{"compound": "Ge5Si2C", "space_group": "No. 35", "method": "DFT (PBEsol)", "unit cell volume (Z = 2) [Å³]": 300.4}